Simulation summary

We ran r2SCAN+rVV10 on the (001) surface of Zn2Sn2Sb3As [C2] (ending in Sb over Zn and, on the other side, ending in Zn over Sb) and found that its mean surface energy is 0.71 J/m² and its mean tensile surface stress averaged over directions is 1.3 N/m. When La2CeNiPt2Sn3 [Amm2] is calculated with r²SCAN, the plasma frequency is 2.19 eV, the rms Fermi velocity is 3.35 ×10⁵ m/s, the resistivity times mean free path is 36.7 ×10⁻¹⁶ Ω m², the lowest plasma frequency is 1.80 eV, the highest plasma frequency is 2.71 eV and the resistivity times mean free path along best axis is 24.8 ×10⁻¹⁶ Ω m². When C on Se's site in 2H-WSe2 [P63/mmc] is calculated with DD-RSH-CAM (remark: further charges may be stable), the zero phonon line (hole capture at charge -1) is 0.93 eV, the relaxation energy (hole capture at charge -1) is 0.07 eV, the emission peak if radiative (hole capture at charge -1) is 0.86 eV and the emission width at 300 K (hole capture at charge -1) is 0.14 eV. We ran r2SCAN+rVV10 on KNbCl6 [C2/c] and found that its energy above hull is 0.0 meV/atom, its cohesive energy is 3.74 eV/atom and its density is 2.77 g/cm³. When Li5AgCl6 [C2/m] is calculated with r2SCAN+SOC, the valence spin splitting is 0.00 meV, the valence spin splitting coefficient α is 0.00 eV Å, the conduction spin splitting is 0.00 meV and the conduction spin splitting coefficient α is 0.00 eV Å. When TbPdTl [P-62m] is calculated with r²SCAN, the electron phonon coupling lambda is 0.71, the three lowest branches share of lambda is 23 %, the superconducting temperature without 4f moments is 2.5 K, the superconducting temperature anisotropic without 4f moments is 3.2 K, the superconducting temperature by McMillan's formula without 4f moments is 2.7 K and the superconducting temperature by Allen and Dynes formula without 4f moments is 2.8 K. We ran r2SCAN with HSE06 band edges on a Brᵢ center in LiSr₂CN₂Br₃ [Fd3̄m, No. 227] and found that its unpaired electrons (charge +1) is 0.00, its unpaired electrons (charge 0) is 1 and its unpaired electrons (charge -1) is 0.00. When LiKIBr [P3m1, No. 156] is calculated with r2SCAN+rVV10, the electron mass (in the ab plane) is 0.35 m_e and the electron mass (along c) is 0.46 m_e.